Simulation summary

| compound | space group | system | theory | remark | result |
|---|---|---|---|---|---|
| SmCuS₂ | P2₁/c | - | DFT-HSE06 | 4f levels left out | calculated direct band gap 2.10 eV; bandgap calculated with spin–orbit coupling (SOC) 2.09 eV |
| Ti₂TaC₂ | C2/c | - | DFT-r2SCAN | - | volume per atom 12.5 Å3/atom |
| amorphous Ta₄₀Ti₃₆Si₂₄ alloy | - | - | DFT-r2SCAN | a learned potential made the glass | material density 9.57 g/cm^3 |
| Ba2UO5 | C2/c | temperature: 300, mass of: O, mass: 64.0 | Boltzmann equation in r2SCAN, with O's mass set to 64 | - | relative coherence contribution to the lattice thermal conductivity at 300 K (BTE, r2SCAN, one element's mass changed) 12.18 %; four-phonon contribution to the total scattering rate of heat-carrying phonons at 300 K with one element's mass modified (BTE, r2SCAN) 6.9 %; mean free path Λ50 at which the normalized cumulative κ_lat reaches 0.5 (r²SCAN BTE, one element's mass modified, T = 300 K) 15.1 nm; r2SCAN phonon thermal conductivity in the a direction at 300 K from Boltzmann transport theory with one element's mass artificially altered 2.08 W/mK; κl,b (300 K, BTE, r2SCAN, mass substitution on one element) 2.22 W/mK; c-axis lattice thermal conductivity at 300 K from the Boltzmann transport equation in r2SCAN with the atomic mass of one element altered 2.61 W/mK |